When Ba5 Sr1 Zn6 (#65) is calculated with r2SCAN, the principal EFG component Vzz at the Sr site is 0.55 ×10²¹ V/m², the (Vxx − Vyy)/Vzz at the Sr site is 0.09, the Sr quadrupolar coupling magnitude is 4.05 MHz and the highest zero-field quadrupole resonance frequency of the Sr nuclei is 0.675 MHz.
When Al1 C2 Ta2 Ti1 (#194) is calculated with r2SCAN, the principal EFG component Vzz at the Ti site is 0.29 ×10²¹ V/m², the (Vxx − Vyy)/Vzz at the Ti site is 0.00, the Ti quadrupolar coupling magnitude is 1.76 MHz, the highest zero-field quadrupole resonance frequency of the Ti nuclei is 0.377 MHz, the principal EFG component Vzz at the Ta site is 14.3 ×10²¹ V/m² and the (Vxx − Vyy)/Vzz at the Ta site is 0.00.
When LiPSeS2 (C2/m) is calculated with r2SCAN, the principal EFG component Vzz at the Li site is 0.153 ×10²¹ V/m², the (Vxx − Vyy)/Vzz at the Li site is 0.18, the Li quadrupolar coupling magnitude is 0.148 MHz, the highest zero-field quadrupole resonance frequency of the Li nuclei is 0.074 MHz, the principal EFG component Vzz at the P site is -3.70 ×10²¹ V/m² and the (Vxx − Vyy)/Vzz at the P site is 0.66.
We ran r2SCAN on Al1 Ge3 La2 Ni4 (#115) and found that its principal EFG component Vzz at the La site is 5.44 ×10²¹ V/m², its (Vxx − Vyy)/Vzz at the La site is 0.58, its La quadrupolar coupling magnitude is 27.1 MHz, its highest zero-field quadrupole resonance frequency of the La nuclei is 5.60 MHz, its principal EFG component Vzz at the Al site is -1.90 ×10²¹ V/m² and its (Vxx − Vyy)/Vzz at the Al site is 0.00.
We ran r2SCAN+rVV10 on C7H6ClFN2S (#2) and found that its principal EFG component Vzz at the S site is 21.5 ×10²¹ V/m², its (Vxx − Vyy)/Vzz at the S site is 0.42, its S quadrupolar coupling magnitude is 36.1 MHz, its highest zero-field quadrupole resonance frequency of the S nuclei is 18.6 MHz, its principal EFG component Vzz at the Cl site is 36.2 ×10²¹ V/m² and its (Vxx − Vyy)/Vzz at the Cl site is 0.10.
When Ag1 Pt1 Sr2 (#123) is calculated with r2SCAN, the principal EFG component Vzz at the Sr site is 0.37 ×10²¹ V/m², the (Vxx − Vyy)/Vzz at the Sr site is 0.00, the Sr quadrupolar coupling magnitude is 2.71 MHz, the highest zero-field quadrupole resonance frequency of the Sr nuclei is 0.452 MHz, the principal EFG component Vzz at the Ag site is 1.36 ×10²¹ V/m² and the (Vxx − Vyy)/Vzz at the Ag site is 0.00.
We ran r2SCAN on AgRuTeO6 (P-31c) and found that its principal EFG component Vzz at the Te site is 5.12 ×10²¹ V/m², its (Vxx − Vyy)/Vzz at the Te site is 0.05, its principal EFG component Vzz at the O site is -9.18 ×10²¹ V/m², its (Vxx − Vyy)/Vzz at the O site is 0.82, its O quadrupolar coupling magnitude is 5.68 MHz and its highest zero-field quadrupole resonance frequency of the O nuclei is 1.55 MHz.
We ran r2SCAN+rVV10 on C10H16BrN2O2S4Sb (#2) and found that its principal EFG component Vzz at the Sb site is -18.8 ×10²¹ V/m², its (Vxx − Vyy)/Vzz at the Sb site is 0.07, its Sb quadrupolar coupling magnitude is 247 MHz, its highest zero-field quadrupole resonance frequency of the Sb nuclei is 73.9 MHz, its principal EFG component Vzz at the Br site is 23.8 ×10²¹ V/m² and its (Vxx − Vyy)/Vzz at the Br site is 0.14.
We ran r2SCAN on S5 Se2 Y5 (#12) and found that its principal EFG component Vzz at the Se site is 5.73 ×10²¹ V/m² and its (Vxx − Vyy)/Vzz at the Se site is 0.51.
We ran r2SCAN on In2 Sc1 Y2 (#71) and found that its principal EFG component Vzz at the Y site is 4.30 ×10²¹ V/m², its (Vxx − Vyy)/Vzz at the Y site is 0.44, its principal EFG component Vzz at the Sc site is 4.17 ×10²¹ V/m², its (Vxx − Vyy)/Vzz at the Sc site is 0.50, its Sc quadrupolar coupling magnitude is 22.2 MHz and its highest zero-field quadrupole resonance frequency of the Sc nuclei is 4.64 MHz.
We ran r2SCAN on L12 TaCo3 (Pm-3m) and found that its principal EFG component Vzz at the Ta site is 0.00 ×10²¹ V/m², its principal EFG component Vzz at the Co site is -1.70 ×10²¹ V/m², its (Vxx − Vyy)/Vzz at the Co site is 0.00, its Co quadrupolar coupling magnitude is 17.2 MHz and its highest zero-field quadrupole resonance frequency of the Co nuclei is 3.70 MHz.
When Tl2HfBr4Cl2 (C2/m) is calculated with r2SCAN+rVV10, the principal EFG component Vzz at the Tl site is -3.45 ×10²¹ V/m², the (Vxx − Vyy)/Vzz at the Tl site is 0.44, the principal EFG component Vzz at the Hf site is -14.2 ×10²¹ V/m², the (Vxx − Vyy)/Vzz at the Hf site is 0.13, the Hf quadrupolar coupling magnitude is 1156 MHz and the highest zero-field quadrupole resonance frequency of the Hf nuclei is 247 MHz.
We ran r2SCAN+rVV10 on Bi2 Cd1 (#58) and found that its principal EFG component Vzz at the Cd site is -7.61 ×10²¹ V/m², its (Vxx − Vyy)/Vzz at the Cd site is 0.88, its principal EFG component Vzz at the Bi site is -33.5 ×10²¹ V/m², its (Vxx − Vyy)/Vzz at the Bi site is 0.52, its Bi quadrupolar coupling magnitude is 342 MHz and its highest zero-field quadrupole resonance frequency of the Bi nuclei is 55.8 MHz.
When In8 Sr2 Zn1 (#123) is calculated with r2SCAN, the principal EFG component Vzz at the Zn site is -0.74 ×10²¹ V/m², the (Vxx − Vyy)/Vzz at the Zn site is 0.00, the Zn quadrupolar coupling magnitude is 2.17 MHz and the highest zero-field quadrupole resonance frequency of the Zn nuclei is 0.652 MHz.
When B6 Ge2 O16 Sr3 (#2) is calculated with r2SCAN, the principal EFG component Vzz at the Ge site is 3.42 ×10²¹ V/m², the (Vxx − Vyy)/Vzz at the Ge site is 0.67, the Ge quadrupolar coupling magnitude is 16.2 MHz and the highest zero-field quadrupole resonance frequency of the Ge nuclei is 2.60 MHz.
When Ca3Ni6Pd2Pt (R-3m) is calculated with r2SCAN, the principal EFG component Vzz at the Ni site is -1.07 ×10²¹ V/m², the (Vxx − Vyy)/Vzz at the Ni site is 0.94, the Ni quadrupolar coupling magnitude is 4.21 MHz, the highest zero-field quadrupole resonance frequency of the Ni nuclei is 2.40 MHz, the principal EFG component Vzz at the Pd site is -4.45 ×10²¹ V/m² and the (Vxx − Vyy)/Vzz at the Pd site is 0.00.
When Cl6 In1 Li1 Zn1 (#163) is calculated with r2SCAN, the principal EFG component Vzz at the Li site is -0.02 ×10²¹ V/m², the (Vxx − Vyy)/Vzz at the Li site is 0.00, the Li quadrupolar coupling magnitude is 0.019 MHz, the highest zero-field quadrupole resonance frequency of the Li nuclei is 0.010 MHz, the principal EFG component Vzz at the Zn site is 0.081 ×10²¹ V/m² and the (Vxx − Vyy)/Vzz at the Zn site is 0.00.
When Ca1 Ir2 Sr1 (#38) is calculated with r2SCAN, the principal EFG component Vzz at the Sr site is 3.52 ×10²¹ V/m², the (Vxx − Vyy)/Vzz at the Sr site is 0.19, the Sr quadrupolar coupling magnitude is 25.9 MHz, the highest zero-field quadrupole resonance frequency of the Sr nuclei is 4.31 MHz, the principal EFG component Vzz at the Ca site is 2.18 ×10²¹ V/m² and the (Vxx − Vyy)/Vzz at the Ca site is 0.41.
When Fe1 Pd1 Ta2 (#123) is calculated with r2SCAN, the principal EFG component Vzz at the Ta site is 1.45 ×10²¹ V/m², the (Vxx − Vyy)/Vzz at the Ta site is 0.00, the Ta quadrupolar coupling magnitude is 111 MHz, the highest zero-field quadrupole resonance frequency of the Ta nuclei is 23.8 MHz, the principal EFG component Vzz at the Fe site is -0.57 ×10²¹ V/m² and the (Vxx − Vyy)/Vzz at the Fe site is 0.00.
We ran r2SCAN on Al1 Ir1 Mn1 Pt1 (#119) and found that its principal EFG component Vzz at the Mn site is -1.38 ×10²¹ V/m², its (Vxx − Vyy)/Vzz at the Mn site is 0.00, its Mn quadrupolar coupling magnitude is 11.0 MHz, its highest zero-field quadrupole resonance frequency of the Mn nuclei is 3.31 MHz, its principal EFG component Vzz at the Al site is -0.17 ×10²¹ V/m² and its (Vxx − Vyy)/Vzz at the Al site is 0.00.
When C1 Ce2 Si2 Tc2 (#12) is calculated with r2SCAN, the principal EFG component Vzz at the C site is -3.08 ×10²¹ V/m² and the (Vxx − Vyy)/Vzz at the C site is 0.39.
We ran r2SCAN+U on Cr2 K4 O7 (#5) and found that its principal EFG component Vzz at the Cr site is -6.52 ×10²¹ V/m², its (Vxx − Vyy)/Vzz at the Cr site is 0.26, its Cr quadrupolar coupling magnitude is 23.7 MHz and its highest zero-field quadrupole resonance frequency of the Cr nuclei is 12.0 MHz.
When Bi1 Pd5 Pt6 (#71) is calculated with r2SCAN, the principal EFG component Vzz at the Bi site is 9.91 ×10²¹ V/m², the (Vxx − Vyy)/Vzz at the Bi site is 0.81, the Bi quadrupolar coupling magnitude is 101 MHz and the highest zero-field quadrupole resonance frequency of the Bi nuclei is 15.9 MHz.
We ran r2SCAN+rVV10 on C13H13ClN2OS (P-1) and found that its principal EFG component Vzz at the O site is -17.5 ×10²¹ V/m², its (Vxx − Vyy)/Vzz at the O site is 0.02, its O quadrupolar coupling magnitude is 10.9 MHz, its highest zero-field quadrupole resonance frequency of the O nuclei is 3.26 MHz, its principal EFG component Vzz at the S site is 20.8 ×10²¹ V/m² and its (Vxx − Vyy)/Vzz at the S site is 0.59.
When Cu1 La1 S1 Se1 (#14) is calculated with r2SCAN, the principal EFG component Vzz at the La site is -9.68 ×10²¹ V/m², the (Vxx − Vyy)/Vzz at the La site is 0.27, the La quadrupolar coupling magnitude is 48.2 MHz, the highest zero-field quadrupole resonance frequency of the La nuclei is 10.3 MHz, the principal EFG component Vzz at the Cu site is 1.90 ×10²¹ V/m² and the (Vxx − Vyy)/Vzz at the Cu site is 0.35.
When Ba4 Hf1 O12 Ti3 (#107) is calculated with r2SCAN, the principal EFG component Vzz at the Ba site is 2.25 ×10²¹ V/m², the (Vxx − Vyy)/Vzz at the Ba site is 0.85, the Ba quadrupolar coupling magnitude is 12.8 MHz, the highest zero-field quadrupole resonance frequency of the Ba nuclei is 7.14 MHz, the principal EFG component Vzz at the Hf site is 5.03 ×10²¹ V/m² and the (Vxx − Vyy)/Vzz at the Hf site is 0.00.
When La2 Mn1 Ni9 (#123) is calculated with r2SCAN, the principal EFG component Vzz at the La site is -5.12 ×10²¹ V/m², the (Vxx − Vyy)/Vzz at the La site is 0.00, the La quadrupolar coupling magnitude is 25.5 MHz, the highest zero-field quadrupole resonance frequency of the La nuclei is 5.46 MHz, the principal EFG component Vzz at the Mn site is -0.47 ×10²¹ V/m² and the (Vxx − Vyy)/Vzz at the Mn site is 0.00.
We ran r2SCAN on La1 Mo1 N3 (#99) and found that its principal EFG component Vzz at the La site is 7.43 ×10²¹ V/m², its (Vxx − Vyy)/Vzz at the La site is 0.00, its La quadrupolar coupling magnitude is 37.0 MHz, its highest zero-field quadrupole resonance frequency of the La nuclei is 7.93 MHz, its principal EFG component Vzz at the Mo site is 12.7 ×10²¹ V/m² and its (Vxx − Vyy)/Vzz at the Mo site is 0.00.
When As1 Sb2 Sc4 Se1 (#10) is calculated with r2SCAN, the principal EFG component Vzz at the As site is -0.65 ×10²¹ V/m², the (Vxx − Vyy)/Vzz at the As site is 0.85, the As quadrupolar coupling magnitude is 4.89 MHz, the highest zero-field quadrupole resonance frequency of the As nuclei is 2.72 MHz, the principal EFG component Vzz at the Se site is -2.02 ×10²¹ V/m² and the (Vxx − Vyy)/Vzz at the Se site is 0.51.
We ran r2SCAN on Nd2GeB2O8 (Pbcn) and found that its principal EFG component Vzz at the Ge site is -6.08 ×10²¹ V/m², its (Vxx − Vyy)/Vzz at the Ge site is 0.22, its Ge quadrupolar coupling magnitude is 28.8 MHz, its highest zero-field quadrupole resonance frequency of the Ge nuclei is 4.79 MHz, its principal EFG component Vzz at the B site is -0.63 ×10²¹ V/m² and its (Vxx − Vyy)/Vzz at the B site is 0.34.
When K2FeCl2F2 (C2/m) is calculated with r2SCAN+U, the principal EFG component Vzz at the Cl site is -3.88 ×10²¹ V/m², the (Vxx − Vyy)/Vzz at the Cl site is 0.66, the Cl quadrupolar coupling magnitude is 7.67 MHz, the highest zero-field quadrupole resonance frequency of the Cl nuclei is 4.10 MHz, the principal EFG component Vzz at the F site is 5.59 ×10²¹ V/m² and the (Vxx − Vyy)/Vzz at the F site is 0.13.
We ran r2SCAN+rVV10 on Br3 K1 Se1 (#11) and found that its principal EFG component Vzz at the K site is 0.93 ×10²¹ V/m², its (Vxx − Vyy)/Vzz at the K site is 0.42, its K quadrupolar coupling magnitude is 1.36 MHz, its highest zero-field quadrupole resonance frequency of the K nuclei is 0.698 MHz, its principal EFG component Vzz at the Se site is -93.4 ×10²¹ V/m² and its (Vxx − Vyy)/Vzz at the Se site is 0.05.